CAM-B3LYP gives CuSiO3 (#51) (remark: not the ground state) a calculated gap between filled and empty levels of 6.973 eV and a largest spin moment on one atom of 0.754 μB.